In6AuLa in P4/mmm | r²SCAN | interband ε2 (0.5 eV) 106 | interband ε2 (0.75 eV) 46 | interband ε2 (1 eV) 36 | interband ε2 (1.25 eV) 34 | interband ε2 (1.5 eV) 33 | interband ε2 (2 eV) 29
Ga6Ag6Ca in Immm | r²SCAN | interband ε2 (0.5 eV) 121 | interband ε2 (0.75 eV) 87 | interband ε2 (1 eV) 69 | interband ε2 (1.25 eV) 42 | interband ε2 (1.5 eV) 29 | interband ε2 (2 eV) 19
Ir2Rh2FeY2B4 in Fmmm | r²SCAN | interband ε2 (3 eV) 13 | interband ε2 (5 eV) 8.3
Ga3YSr in Cmcm | r²SCAN | interband ε2 (0.5 eV) 27 | interband ε2 (0.75 eV) 26 | interband ε2 (1 eV) 25 | interband ε2 (1.25 eV) 22 | interband ε2 (1.5 eV) 20 | interband ε2 (2 eV) 15
Ag2Mg6Y in P4/mmm | r²SCAN | interband ε2 (0.5 eV) 83 | interband ε2 (0.75 eV) 34 | interband ε2 (1 eV) 24 | interband ε2 (1.25 eV) 30 | interband ε2 (1.5 eV) 30 | interband ε2 (2 eV) 19
Pt3ZnO8 in R-3m | r2SCAN+rVV10 | interband ε2 (3 eV) 2.2 | interband ε2 (5 eV) 9.1
Sr2Pd4AuGe3 in P-4m2 | r²SCAN | interband ε2 (3 eV) 6.5 | interband ε2 (5 eV) 5.5
Sr3TlBi2 in Immm | r2SCAN+rVV10 | interband ε2 (0.5 eV) 2.4 | interband ε2 (0.75 eV) 4.1 | interband ε2 (1 eV) 3.6 | interband ε2 (1.25 eV) 6.4 | interband ε2 (1.5 eV) 9.1 | interband ε2 (2 eV) 24